Computed values

Ti$_2$MnRh$_2$CuAl$_2$ [P$\bar{4}$m2] was studied in r²SCAN, where its CIELAB lightness L* equals 79, its a* coordinate in CIELAB color space equals 1, its CIE 1976 b* coordinate equals 2 and its C* (CIELAB color) equals 2.
Within r²SCAN, SrInAl [C2/m] is found to have a CIELAB lightness L* of 82, an a* coordinate in CIELAB color space of -3, a CIE 1976 b* coordinate of 0.00 and a C* (CIELAB color) of 3.
La$_2$Pd$_4$Ga$_3$Sn [P$\bar{4}$m2] was studied in r²SCAN, where its CIELAB lightness L* equals 82, its a* coordinate in CIELAB color space equals 0.00, its CIE 1976 b* coordinate equals 18 and its C* (CIELAB color) equals 18.
ZrCoGe [P4/nmm] was studied in r²SCAN, where its CIELAB lightness L* equals 73, its a* coordinate in CIELAB color space equals 4, its CIE 1976 b* coordinate equals 3 and its C* (CIELAB color) equals 5.
Within r²SCAN, Zr$_2$AuAl [Pmmm] is found to have a CIELAB lightness L* of 77, an a* coordinate in CIELAB color space of 2, a CIE 1976 b* coordinate of 4 and a C* (CIELAB color) of 4.
TiTaNb$_3$ [C2/m] was studied in r²SCAN, where its CIELAB lightness L* equals 76, its a* coordinate in CIELAB color space equals 3, its CIE 1976 b* coordinate equals -1 and its C* (CIELAB color) equals 3.
HfPt$_4$Zn$_2$Ga [P4/mmm] was studied in r²SCAN, where its CIELAB lightness L* equals 76, its a* coordinate in CIELAB color space equals -2, its CIE 1976 b* coordinate equals 2 and its C* (CIELAB color) equals 3.
LaIr$_4$B$_4$ [P4$_2$/n] was studied in r²SCAN, where its CIELAB lightness L* equals 74, its a* coordinate in CIELAB color space equals -1, its CIE 1976 b* coordinate equals 3 and its C* (CIELAB color) equals 3.
La$_3$Ni$_2$Sn$_7$ [Cmmm] was studied in r²SCAN, where its CIELAB lightness L* equals 79, its a* coordinate in CIELAB color space equals 0.00, its CIE 1976 b* coordinate equals 1 and its C* (CIELAB color) equals 1.
CuPd$_4$Se$_8$ [R$\bar{3}$m] was studied in r²SCAN, where its CIELAB lightness L* equals 80, its a* coordinate in CIELAB color space equals -2, its CIE 1976 b* coordinate equals 4 and its C* (CIELAB color) equals 5.
Within r²SCAN, Sc2Ni2In [Cmmm] is found to have a CIELAB lightness L* of 76, an a* coordinate in CIELAB color space of 1, a CIE 1976 b* coordinate of -1 and a C* (CIELAB color) of 2.
Pd$_3$GaSn [P2$_1$/m] was studied in r²SCAN, where its CIELAB lightness L* equals 80, its a* coordinate in CIELAB color space equals 0.00, its CIE 1976 b* coordinate equals 8 and its C* (CIELAB color) equals 8.
Ba$_3$Cu$_2$Ag$_4$ [C2/m] was studied in r²SCAN, where its CIELAB lightness L* equals 79, its a* coordinate in CIELAB color space equals -1, its CIE 1976 b* coordinate equals 7 and its C* (CIELAB color) equals 7.
Cu$_2$Au$_2$Bi [P4/mbm] was studied in r²SCAN, where its CIELAB lightness L* equals 85, its a* coordinate in CIELAB color space equals 0.00, its CIE 1976 b* coordinate equals 2 and its C* (CIELAB color) equals 2.
Within r²SCAN, CaSc2Ga6 [P6/mmm] is found to have a CIELAB lightness L* of 80, an a* coordinate in CIELAB color space of 1, a CIE 1976 b* coordinate of 0.00 and a C* (CIELAB color) of 1.
Within r²SCAN, La$_2$Pd$_3$CuGa$_4$ [P$\bar{4}$m2] is found to have a CIELAB lightness L* of 82, an a* coordinate in CIELAB color space of 1, a CIE 1976 b* coordinate of 12 and a C* (CIELAB color) of 12.
Within r²SCAN, Pd6Zn5As [Immm] is found to have a CIELAB lightness L* of 80, an a* coordinate in CIELAB color space of 5, a CIE 1976 b* coordinate of 10 and a C* (CIELAB color) of 11.
Within r²SCAN, BaAu10Bi [Pmmm] is found to have a CIELAB lightness L* of 79, an a* coordinate in CIELAB color space of 1, a CIE 1976 b* coordinate of 7 and a C* (CIELAB color) of 7.
Within r²SCAN, Co$_2$Pt$_3$Zn [P4/mmm] is found to have a CIELAB lightness L* of 82, an a* coordinate in CIELAB color space of -1, a CIE 1976 b* coordinate of 1 and a C* (CIELAB color) of 1.
Within r²SCAN, La$_2$Rh$_2$Sn [C2/c] is found to have a CIELAB lightness L* of 76, an a* coordinate in CIELAB color space of 1, a CIE 1976 b* coordinate of 0.00 and a C* (CIELAB color) of 1.
Within r²SCAN, ScTiAl [P6$_3$/mmc] is found to have a CIELAB lightness L* of 79, an a* coordinate in CIELAB color space of -1, a CIE 1976 b* coordinate of 6 and a C* (CIELAB color) of 7.
Cu$_2$SnP [Pmmn] was studied in r²SCAN, where its CIELAB lightness L* equals 88, its a* coordinate in CIELAB color space equals -1, its CIE 1976 b* coordinate equals 4 and its C* (CIELAB color) equals 4.
Within r²SCAN, Zr$_4$PtZn [I422] is found to have a CIELAB lightness L* of 81, an a* coordinate in CIELAB color space of 3, a CIE 1976 b* coordinate of 4 and a C* (CIELAB color) of 5.
BaRhIrZn [R3m] was studied in r²SCAN, where its CIELAB lightness L* equals 75, its a* coordinate in CIELAB color space equals -1, its CIE 1976 b* coordinate equals 1 and its C* (CIELAB color) equals 2.
Within r²SCAN, Cr$_4$RuRh [F$\bar{4}$3m] is found to have a CIELAB lightness L* of 86, an a* coordinate in CIELAB color space of -2, a CIE 1976 b* coordinate of 0.00 and a C* (CIELAB color) of 2.
Within r²SCAN, Sr$_2$Pd$_3$AuSi$_4$ [P$\bar{4}$m2] is found to have a CIELAB lightness L* of 78, an a* coordinate in CIELAB color space of 2, a CIE 1976 b* coordinate of 14 and a C* (CIELAB color) of 14.
Within r²SCAN, Sc$_2$Ni$_3$Ge$_4$ [Cmce] is found to have a CIELAB lightness L* of 76, an a* coordinate in CIELAB color space of 4, a CIE 1976 b* coordinate of 2 and a C* (CIELAB color) of 4.
CaRh4Si3 [P4/mmm] was studied in r²SCAN, where its CIELAB lightness L* equals 79, its a* coordinate in CIELAB color space equals -4, its CIE 1976 b* coordinate equals 7 and its C* (CIELAB color) equals 8.
Within r²SCAN, neodymium nickel arsenide (NdNi2As2) [I4/mmm] is found to have a CIELAB lightness L* of 75, an a* coordinate in CIELAB color space of 4, a CIE 1976 b* coordinate of 10 and a C* (CIELAB color) of 11.
Y6Zn2In [Immm] was studied in r²SCAN, where its CIELAB lightness L* equals 77, its a* coordinate in CIELAB color space equals 3, its CIE 1976 b* coordinate equals 7 and its C* (CIELAB color) equals 8.
Mg3CuIn [C2/m] was studied in r²SCAN, where its CIELAB lightness L* equals 89, its a* coordinate in CIELAB color space equals -3, its CIE 1976 b* coordinate equals -3 and its C* (CIELAB color) equals 5.
Pd$_7$InSe$_2$ [I4/mmm] was studied in r²SCAN, where its CIELAB lightness L* equals 80, its a* coordinate in CIELAB color space equals 1, its CIE 1976 b* coordinate equals 3 and its C* (CIELAB color) equals 3.